| formula | symmetry | system | theory | remark | formation energy with the Fermi level at midgap [eV] |
|---|---|---|---|---|---|
| tritin octafluoride | P2_1/c, No. 14 | F vacancy (VF), 4e site, x = 0.27, y = 0.69, z = 0.46, in the growth limit that most favours the defect | r²SCAN+rVV10 with HSE06 band edges | further charges may be stable | 0.86 |